DFT results

r²SCAN+rVV10 with HSE06 band edges run on As2SeS2 (P21/c), Ge on As's site, site 4e at 0.29 0.67 0.98 finished: FWHM at room temperature of the luminescence from electron capture by a centre of charge 0 = 0.33 eV
r2SCAN run on TiPdGe (P-62m) finished: electronic density of states near the Fermi level (within about 0.2 eV) = 0.484 states/eV per atom
r²SCAN with spin–orbit coupling run on cadmium(II) oxide (P4_2/mnm) finished: E_g (r2SCAN+SOC) = 0.16 eV; vs experimental value: CdO (Fm-3m): optical gap 2.2 eV
r²SCAN+U run on CaCoTeO5 (C2/c) finished: critical temperature for antiferromagnetic order = 23 K, molecular-field ordering temperature = 32 K, paramagnetic Curie temperature θ_p = -32 K, bandwidth of spin-wave excitations = 5.5 meV, maximum spin-wave velocity = 3.2 km s⁻¹, slowest magnon speed = 1.4 km s⁻¹
r²SCAN with HSE06 band edges run on trigonal yttrium oxyfluoride, missing oxygen atom (remark: further charges may be stable) finished: no-phonon line energy for hole trapping by the defect in charge state +1 = 4.39 eV, relaxation energy for hole capture in charge state +1 = 1.87 eV, ⟨ħω⟩ (h⁺ capture, initial q = +1) = 41 meV, lower bound to the Huang-Rhys S factor for hole capture at a centre in charge state +1 = 45.5, classical hole capture barrier (q = +1) = 0.85 eV, emission maximum assuming radiative hole capture by a center of charge +1 = 2.52 eV
PBEsol+DMFT run on CrFe2Al (F-43m) finished: largest local d moment surviving at long times in the paramagnet = 2.200 μB, instantaneous d-shell moment (maximum over sites) = 2.715 μB
r²SCAN+rVV10 run on a-SnZnOx (Sn:Zn = 60:40) (remark: a learned potential made the glass; this method failed its lab check; its conductivities tend to be low) finished: thermal conductivity (Allen-Feldman, 100 K) = 0.462 W/mK, thermal conductivity (Allen-Feldman, 150 K) = 0.613 W/mK, thermal conductivity (Allen-Feldman, 200 K) = 0.717 W/mK, thermal conductivity (Allen-Feldman, 250 K) = 0.789 W/mK, thermal conductivity (Allen-Feldman, 400 K) = 0.900 W/mK, thermal conductivity (Allen-Feldman, 500 K) = 0.934 W/mK
r²SCAN+rVV10 run on arsenic monosulfide (P2_12_12_1) finished: elastic modulus c11 = 22.0 GPa, elastic modulus c12 = 7.3 GPa, elastic modulus c13 = 6.4 GPa, elastic modulus c22 = 18.5 GPa, elastic modulus c23 = 4.0 GPa, elastic modulus c33 = 11.8 GPa
r²SCAN+rVV10 run on NiAs-type nickel antimonide finished: K_0 = 131 GPa
r2SCAN run on orthorhombic tungsten dioxide finished: net magnetization = 0.00 Bohr magnetons per atom
r2SCAN run on Ti5Ge3 (P6_3/mcm) finished: phonon-limited resistivity along the most conductive direction at room temperature = 37.44 μΩ-cm
r2SCAN run on RhPd2Sb4 (C2/m) finished: bare plasma frequency ω_pl = 4.86 eV, root-mean-square Fermi velocity = 7.27 ×10⁵ m/s, ρ_0λ product = 16.4 ×10⁻¹⁶ Ω m², ω_p,min = 3.57 eV, maximum plasma frequency = 6.30 eV, ρλ product along the best axis = 10.5 ×10⁻¹⁶ Ω m²